First-principles data

crystal; symmetry; theory; result
triclinic Sc3In3N2O2F20; P-1; r2SCAN; "unit cell volume 409.5 Å³; number of atoms in the cell 30"
rhombohedral WTeO6; R-3; PBEsol; unit cell volume (hexagonal axes, Z = 3) 295.0 Å³
chalcopyrite zinc tin diarsenide; -; PBEsol; "unit cell volume 400.2 Å³; number of formula units Z 4"
hexagonal RbC8 (rubidium graphite); P6/mmm; PBEsol; "unit-cell volume 119.6 Å³; number of atoms in the cell 9"
monoclinic BeB2C; C2; r2SCAN; unit-cell volume (16 atoms) 125.3 Å³
rhombohedral Pb2SiC; R3m; HISS; unit cell volume (hexagonal axes, Z = 6) 511.3 Å³
monoclinic InGa2P2Sb; Cm; PBEsol; "unit cell volume (12 atoms) 292.2 Å³; volume per atom 24.35 Å³"
Na4WO5; I4; HSE06; "conventional cell volume 255.2 Å³; number of formula units Z 2"
triclinic Ac2FeIrO8; P-1; r2SCAN+U; "cell volume 165.2 Å³; number of atoms in the cell 12"
orthorhombic Nb3GaC; Cmcm; r2SCAN; "volume of the conventional unit cell 297.1 Å³; number of formula units Z 4"
monoclinic lanthanum orthotantalate; -; HSEsol; cell volume (24 atoms) 319.0 Å³
body-centered cubic elemental sodium; -; vdW-DF; cell volume (2 atoms) 74.52 Å³